Computed values

hybrid DFT (HSE06) run on NaCaAs in F-43m, on the lattice of NaCaP finished: electron effective mass = 0.54 m_e
r²SCAN+rVV10 run on KAcSnS4 in P21/m finished: electron effective mass = 0.76 m_e
DFT (r2SCAN) run on Pb2ScUS6 in P21/c finished: electron effective mass = 2.00 m_e
PBEsol+D3 run on Bi2Sb2SeTe5 in Cm (remark: doubtful: the gap is so narrow that the bands may be inverted) finished: electron effective mass = 0.12 m_e